Computed values

Formula, Space group, System, Functional, Remark, Magnetic moment [μB per atom]
ClO2U, Cmcm, -, r2SCAN+rVV10, -, 0.0
CrS6Ta2, P-31m, -, r2SCAN, -, 0.4
CaCoO5Ru, P-1, -, r2SCAN, -, 0.1
CoPt3 (110) surface, Pmmm, 4.4 Å slab, r2SCAN, -, 0.8
Al2CuO14P4, P21/c, -, r2SCAN, -, 0.0
C2CuN2Se2, P21/c, keeping the C2HgN2Se2 lattice, r2SCAN+D3(BJ), -, 0.1
F7N3Ni2O3, P1, -, r2SCAN+rVV10, -, 0.0
Ba4CoTi2O10, Cmce, -, r2SCAN+U, -, 0.1
FeGa2Te5, R-3m, -, r2SCAN+rVV10, -, 0.0
bcc Nb, -, -, BLYP, -, 0.0
CaCuMgSe4V, Pnma, -, r2SCAN, the magnetic order is undecided, 0.2
BaCoO8V2, P-3, -, r2SCAN+rVV10, -, 0.4
HfS5Zn3, Pmma, -, r2SCAN+rVV10, -, 0.0
Au3MnSb4Sr2, P-4m2, -, r2SCAN+rVV10, -, 0.0
Co2Ni3Pt2, C2/m, -, PBEsol+SOC, -, 0.9
SbSc3, Pmmn, -, r2SCAN, -, 0.0
Ac2FeMnO6, Cmmm, -, r2SCAN+U, -, 0.0
CoMn, Pm-3m, "(110) plane strained biaxially by +3.6%, remaining dimensions unchanged", PBEsol, -, 2.0
Br8PuSn2Tl, P2/m, -, r2SCAN+rVV10, -, 0.4
CrPb15Te16, Im-3m, -, HSE06, -, 0.1
ordered Sn0.125Ge0.875, P-43m, -, r2SCAN, -, 0.0
ZrSc2Ir6Co3, C2/m, -, r2SCAN, -, 0.6
Ba3N2O5Ta2, Cmc21, -, r2SCANh, -, 0.0
LaCe2Rh2Pd2Si4, Immm, -, r2SCAN, -, 0.0